According to PBEsol, VNb₅N₃ [Cm, no. 8] has a min. optical phonon freq. at Γ (imag. as negative) of 151.5 cm⁻¹, an electron-phonon coupling constant λ of 0.374 and an electron mean free path at 300 K of 5.276 nm.
At the rVV10 level, CuAgS₄O₁₀ [P1̄, no. 2] shows a min. optical phonon freq. at Γ (imag. as negative) of 38.85 cm⁻¹.
At the PET-OMat-S (machine-learned potential) level, WMoN₂ [Amm2, no. 38] shows a min. optical phonon freq. at Γ (imag. as negative) of 120.4 cm⁻¹.
At the PBEsol level, YMoSi [P4/nmm, no. 129] shows a min. optical phonon freq. at Γ (imag. as negative) of 133.1 cm⁻¹.